Simulation summary

* LiMg2Ni2Sb2 (space group R3m): r²SCAN resistivity at 300 K 9.4 μΩ cm
* tetragonal KAlF4 (space group P4/mbm, #127): r²SCAN+rVV10 density 3.09 g/cm³, energy above competing phases -17 meV/atom, cohesive energy 5.06 eV/atom